{"formula": "anatase TiO2", "sg": "No. 141", "case": "Al_Ti-N_O complex", "xc": "HSE06", "remark": "Al_Ti–N_O(+6) may not be converged", "charge-state transition level (6+/4+) referenced to the VBM [eV]": 1.87, "charge-state transition level (6+/4+) under the CBM [eV]": 1.78}
{"formula": "Bi4V2O11", "sg": "Cm", "case": "Bi-site Ce, site 4b, x/a = 0, y/b = 0.16, z/c = 0", "xc": "r²SCAN with HSE06 band edges", "remark": "The perfect crystal gains by a distortion that a defect or a carrier set off in another calculation, so it is probably unstable at 0 K, and these numbers are for the undistorted form", "charge-state transition level (1+/0) referenced to the VBM [eV]": 2.05, "charge-state transition level (1+/0) under the CBM [eV]": 1.64, "charge-state transition level (0/1−) referenced to the VBM [eV]": 2.90}
{"formula": "Cu2GeS3", "sg": "No. 44", "case": "Vac_Cu", "xc": "r²SCAN with HSE06 band edges", "charge-state transition level (0/1−) referenced to the VBM [eV]": 0.04, "charge-state transition level (0/1−) under the CBM [eV]": 0.61}
{"formula": "cristobalite-type BAsO4", "sg": "No. 82", "case": "C_O", "xc": "r²SCAN with HSE06 band edges", "remark": "further charges may be stable", "charge-state transition level (4+/2+) referenced to the VBM [eV]": 1.28, "charge-state transition level (4+/2+) under the CBM [eV]": 5.58, "charge-state transition level (2+/1+) referenced to the VBM [eV]": 2.51, "charge-state transition level (2+/1+) under the CBM [eV]": 4.36, "charge-state transition level (1+/0) referenced to the VBM [eV]": 2.57, "charge-state transition level (1+/0) under the CBM [eV]": 4.29}
{"formula": "ZnC2O4", "sg": "No. 14", "case": "H_i", "xc": "HSE06", "charge-state transition level (1+/1−) referenced to the VBM [eV]": 3.25, "charge-state transition level (1+/1−) under the CBM [eV]": 1.93}
{"formula": "ErMoO4F", "sg": "No. 14", "case": "Vac_F", "xc": "r²SCAN with HSE06 band edges", "remark": "further charges may be stable; 4f levels left out", "charge-state transition level (1+/0) referenced to the VBM [eV]": 4.05, "charge-state transition level (1+/0) under the CBM [eV]": 1.19}
{"formula": "Ba3ZnNb2O9", "sg": "No. 164", "case": "F_O, site multiplicity 6, Wyckoff letter i, coordinates 0.17, 0.83, 0.68", "xc": "HSE06", "remark": "further charges may be stable", "charge-state transition level (1+/0) referenced to the VBM [eV]": 4.04, "charge-state transition level (1+/0) under the CBM [eV]": 0.31}
{"formula": "MoO3", "sg": "P63/m", "case": "Nb on Mo's site", "xc": "r²SCAN with HSE06 band edges", "charge-state transition level (2+/1+) referenced to the VBM [eV]": 1.19, "charge-state transition level (2+/1+) under the CBM [eV]": 3.13, "charge-state transition level (1+/0) referenced to the VBM [eV]": 1.65, "charge-state transition level (1+/0) under the CBM [eV]": 2.67, "charge-state transition level (0/1−) referenced to the VBM [eV]": 1.69, "charge-state transition level (0/1−) under the CBM [eV]": 2.63}